Q: What does PBE give for AuPO3 [R32]?
A: The unit cell volume (hexagonal axes) is 1544 Å³, the number of formula units Z is 9 and the volume per atom is 34.32 Å³.

Task: estimate the r2SCAN+rVV10 result for Rh2SiSe3 [Pm].
Answer: unit cell volume 107.5 Å³, number of formula units Z 1 and volume per atom 17.92 Å³